Simulation summary

DFT-r2SCAN run on Gd2GeO5 (#15) finished: NN Ge–O separation = 1.73 Å, NN Gd–O separation = 2.24 Å